Computed values

r²SCAN with spin–orbit coupling run on magnesium indium sulfide (R-3m, rhombohedral) finished: valence-band spin splitting = 0.00 meV, valence-band spin-splitting coefficient α = 0.00 eV Å, conduction-band spin splitting = 0.00 meV, spin-splitting coefficient αCB = 0.00 eV Å
r²SCAN with spin–orbit coupling run on sodium tetrachlorobismuthate (C2/c, monoclinic) finished: valence-band spin splitting = 0.00 meV, valence-band spin-splitting coefficient α = 0.00 eV Å, conduction-band spin splitting = 0.00 meV, spin-splitting coefficient αCB = 0.00 eV Å